Calculated properties

| Formula | Space group | Functional | Result |
|---|---|---|---|
| platinum | - | EAM (force field) | unit cell volume 60.24 Å³; number of atoms in the cell 4 |
| orthorhombic tridymite (SiO2) | C2221 | BKS (force field) | unit cell volume 355.5 Å³; number of atoms in the cell 24; volume per atom 14.81 Å³ |